Calculated properties

Formula	Symmetry	Functional	Result
cubic GaAlO3	Pm-3m	DFT-PBE	unit cell volume 49.68 Å³; number of atoms in the cell 5
trigonal MgCd3Hg2Te6	P3m1	MACE-MPA-0 (machine-learned potential)	unit cell volume (12 atoms) 439.1 Å³
GeSSe	P21/m	PBE+D3(BJ)	volume of the unit cell 124.8 Å³; number of atoms in the cell 6
NaLiHg	P-6m2	DFT-PBE	unit cell volume 71.24 Å³; number of formula units Z 1
tetragonal PVO4	I41/amd	DFT-r2SCAN	unit cell volume (24 atoms) 235.1 Å³; volume per atom 9.796 Å³
humboldtine (FeC2O4·2H2O)	-	r²SCAN+U+rVV10	cell volume V 473.7 Å³; number of atoms in the cell 52; volume per atom 9.110 Å³
rock-salt BaS	Fm-3m	DFT-r2SCAN	unit cell volume 268.2 Å³; number of formula units Z 4
LaYAl2	P4/mmm	DFT-PBEsol	conventional cell volume (Z = 1) 98.03 Å³